Simulation summary

At the r2SCAN level, Ce₂Ni₃Si₅ (Ibam, no. 72) shows a states at the Fermi level per eV per atom of its element (Ce 5d) of 0.28, a states at the Fermi level per eV per atom of its element (Ce 4f) of 1.99, a states at the Fermi level per eV per atom of its element (Ni 3d) of 0.28 and a states at the Fermi level per eV per atom of its element (Si 3p) of 0.13.
At the r2SCAN level, ScZrZnGa (F4̄3m, no. 216) shows a states at the Fermi level per eV per atom of its element (Sc 3d) of 0.45, a states at the Fermi level per eV per atom of its element (Zr 4d) of 0.67, a states at the Fermi level per eV per atom of its element (Zn 3d) of 0.006, a states at the Fermi level per eV per atom of its element (Ga 4s) of 0.023 and a states at the Fermi level per eV per atom of its element (Ga 4p) of 0.054.
According to r2SCAN, VMn₄Ru (C2, no. 5) has a states at the Fermi level per eV per atom of its element (V 3d) of 1.22, a states at the Fermi level per eV per atom of its element (Mn 3d) of 0.63 and a states at the Fermi level per eV per atom of its element (Ru 4d) of 1.03.
According to r2SCAN, Pd8Sn2Sb (Immm) has a states at the Fermi level per eV per atom of its element (Pd 4d) of 0.27, a states at the Fermi level per eV per atom of its element (Sn 5s) of 0.066, a states at the Fermi level per eV per atom of its element (Sn 5p) of 0.34, a states at the Fermi level per eV per atom of its element (Sb 5s) of 0.056 and a states at the Fermi level per eV per atom of its element (Sb 5p) of 0.69.
At the r²SCAN+rVV10 level, Eu₃InP₃ (Pnma, no. 62) shows a states at the Fermi level per eV per atom of its element (Eu 5d) of 0.069, a states at the Fermi level per eV per atom of its element (Eu 4f) of 0.40, a states at the Fermi level per eV per atom of its element (In 5s) of 0.008, a states at the Fermi level per eV per atom of its element (In 5p) of 0.020 and a states at the Fermi level per eV per atom of its element (P 3p) of 0.038.
At the r2SCAN level, Mo₄Cr₂Al₃C₃ (C2/c, no. 15) shows a states at the Fermi level per eV per atom of its element (Mo 4d) of 0.68, a states at the Fermi level per eV per atom of its element (Cr 3d) of 0.74, a states at the Fermi level per eV per atom of its element (Al 3p) of 0.11 and a states at the Fermi level per eV per atom of its element (C 2p) of 0.095.
According to r2SCAN, La₄Ni (I4/m, no. 87) has a states at the Fermi level per eV per atom of its element (La 5d) of 0.84, a states at the Fermi level per eV per atom of its element (La 4f) of 0.090 and a states at the Fermi level per eV per atom of its element (Ni 3d) of 0.62.
According to r²SCAN+rVV10, CsLuCuSe3 (P21/m) has a states at the Fermi level per eV per atom of its element (Lu 5d) of 0.099, a states at the Fermi level per eV per atom of its element (Lu 4f) of 0.013, a states at the Fermi level per eV per atom of its element (Cu 3d) of 0.83 and a states at the Fermi level per eV per atom of its element (Se 4p) of 0.74.